DD-r2SCANH with spin-orbit coupling run on Cs2BeGeTe4 in Cc, No. 9 finished: excess of the least direct gap over the band gap by DD-r2SCANH = 0.00 eV
DD-r2SCANH with spin-orbit coupling run on MgIn4P4Te in R3m, No. 160 finished: excess of the least direct gap over the band gap by DD-r2SCANH = 0.00 eV